DFT results

SrB6 (strontium hexaboride) in Pm-3m, cubic by optB88-vdW => unit cell volume (7 atoms) 73.50 Å³, volume per atom 10.50 Å³
Pb5SnO8 in P42212, tetragonal by GGA-PBEsol => unit cell volume (28 atoms) 504.6 Å³
ZnCd2CaSe4 in R3m, rhombohedral by HSE => unit cell volume (hexagonal axes) 695.6 Å³, number of atoms in the cell 24
TaNb2ZrSi8 in C222, orthorhombic by GGA-PBE => unit cell volume (24 atoms) 364.0 Å³
Hf2PbSrO6 in P4/mmm, tetragonal by SevenNet-l3i5 (machine-learned potential) => unit cell volume (Z = 1) 142.8 Å³
Sn2GeSiO8 in I-4, tetragonal by rigid-ion Morse (force field) => unit cell volume 251.8 Å³, number of atoms in the cell 24
RhAgCu4 in P4/mmm by GGA-PBEsol => unit cell volume (6 atoms) 75.88 Å³
Ag4SiGeSe2Te4 in Cm by GGA-PBEsol => unit cell volume 667.7 Å³, number of atoms in the cell 24, volume per atom 27.82 Å³
Bi2Hf4P3 in P63/mmc, hexagonal by r2SCAN+D4 => unit cell volume 397.1 Å³, number of formula units Z 2, volume per atom 22.06 Å³
tau-Ni20Ti3B6 by r²SCAN => unit cell volume 1134 Å³, number of atoms in the cell 116
CsNa7Ni2O6 in C2/m by PBE+U => unit cell volume 525.1 Å³, number of atoms in the cell 32, volume per atom 16.41 Å³
RuO(NO3)2 in P21/c by r2SCAN+rVV10 => unit cell volume (Z = 2) 244.6 Å³, volume per atom 12.23 Å³
CsMgH3 in R-3m by r²SCAN => unit cell volume (hexagonal axes) 748.3 Å³, number of formula units Z 9
Ca2P2Se6 in P21/c by r²SCAN => unit cell volume 506.6 Å³, number of atoms in the cell 20
Mg2SrAs2 in P-3m1, trigonal by GGA-PBE => unit cell volume (5 atoms) 129.0 Å³
SnPb4S5 in I4/mmm, tetragonal by GGA-PBE => unit cell volume (Z = 2) 533.8 Å³
WSiO4 in I41md, tetragonal by SOGGA => unit cell volume (24 atoms) 225.1 Å³
stannite-type ZnAg2GeS4 by LDA => unit cell volume (16 atoms) 323.8 Å³, volume per atom 20.24 Å³
GaZn7CdLiSe2S8 in P21, monoclinic by r²SCAN => unit cell volume 832.4 Å³, number of formula units Z 2, volume per atom 20.81 Å³
Zn3V in Pm-3m, cubic by GGA-PBEsol => unit cell volume (4 atoms) 53.39 Å³
Al4Zr5Y in P4/mmm, tetragonal by LDA => unit cell volume 194.7 Å³, number of atoms in the cell 10
ZrOsTe in F-43m by r²SCAN => unit cell volume (Z = 4) 253.3 Å³, volume per atom 21.11 Å³
AlCsSi in P63/mmc, hexagonal by PET-OMat-S+D3(BJ) (machine-learned potential) => unit cell volume (6 atoms) 191.1 Å³
HgNaCsSe2 in I-4m2, tetragonal by r²SCAN => unit cell volume (Z = 2) 309.1 Å³